ZrTiNb<sub>4</sub> (P2/m); DFT (r2SCAN); conventional cell volume: 112.1 Å³; number of formula units Z: 1
LaTaSbO (P4/nmm); DFT (r2SCAN); volume of the unit cell: 172.2 Å³; number of formula units Z: 2
HfTa<sub>5</sub>Nb<sub>4</sub> (P4/mmm); DFT (r2SCAN); cell volume: 184.6 Å³; number of formula units Z: 1
V<sub>4</sub>SiC<sub>3</sub> (P6<sub>3</sub>/mmc); DFT (r2SCAN); volume of the conventional unit cell (16 atoms): 161.3 Å³
ZrSSe (P3m1); MACE-MPA-0+D3(BJ) (machine-learned potential); cell volume V: 70.07 Å³; number of formula units Z: 1
Sn<sub>7</sub>S<sub>2</sub>Se<sub>2</sub>Te<sub>3</sub> (R-3m); SG4; volume of the unit cell (hexagonal axes): 1133 Å³; number of formula units Z: 3; volume per atom: 26.98 Å³
ordered ScTa<sub>0.5</sub>Nb<sub>0.5</sub>O<sub>4</sub> (P1); DFT (r2SCAN); volume of the unit cell: 283.0 Å³; number of atoms in the cell: 24
Sc<sub>3</sub>As<sub>2</sub>Te (P-3m1); r2SCAN+rVV10; cell volume (Z = 1): 131.2 Å³
L21 TiFe<sub>2</sub>Sn; SevenNet-0 (machine-learned potential); unit cell volume (Z = 4): 220.2 Å³; volume per atom: 13.76 Å³
CrNbSe<sub>4</sub>S (P2<sub>1</sub>/m); r2SCAN+rVV10; unit-cell volume: 293.7 Å³; number of formula units Z: 2
Hf<sub>4</sub>AsN<sub>2</sub>S (P-6m2); DFT (PBEsol); unit cell volume: 115.5 Å³; number of formula units Z: 1
Sr3VIr2O9 (P63/mmc); PBE+U; unit cell volume: 384.0 Å³; number of atoms in the cell: 30; volume per atom: 12.80 Å³
Hf<sub>2</sub>CoNi<sub>6</sub> (C2/m); DFT (PBEsol); unit cell volume (Z = 2): 220.8 Å³; volume per atom: 12.27 Å³
CdHgTe<sub>2</sub> (P4/mmm); MACE-MPA-0 (machine-learned potential); cell volume: 117.6 Å³; number of formula units Z: 1
Ag<sub>2</sub>AlGaS<sub>4</sub> (I-4); DFT (PBEsol); unit cell volume: 332.7 Å³; number of formula units Z: 2
MgGa<sub>2</sub>Se<sub>4</sub> (P-42m); DFT (PBEsol); volume of the unit cell (7 atoms): 173.9 Å³
HfSe (I4<sub>1</sub>md); PET-OMat-S (machine-learned potential); volume of the unit cell: 155.7 Å³; number of formula units Z: 4; volume per atom: 19.47 Å³
CuBSeS (I2<sub>1</sub>2<sub>1</sub>2<sub>1</sub>); DFT (r2SCAN); conventional cell volume: 246.4 Å³; number of atoms in the cell: 16
La<sub>3</sub>Cu<sub>2</sub>Au<sub>3</sub> (Cmcm); DFT (r2SCAN); unit cell volume (32 atoms): 757.8 Å³
Hf<sub>2</sub>Pd<sub>3</sub>Au<sub>4</sub> (C2/m); DFT (r2SCAN); unit-cell volume: 304.6 Å³; number of atoms in the cell: 18
ZnGaON (Pmc2<sub>1</sub>); DFT (r2SCAN); conventional cell volume (Z = 2): 93.52 Å³
NiSi (Pmmn); MS-B86bl; unit cell volume: 45.52 Å³; number of atoms in the cell: 4
ordered BaCd<sub>0.5</sub>Zn<sub>0.5</sub>OS (P3m1); LDA+U; cell volume: 169.1 Å³; number of atoms in the cell: 8
SiO<sub>2</sub> (Fd-3m); DFT (PBE); volume of the unit cell: 425.4 Å³; number of atoms in the cell: 24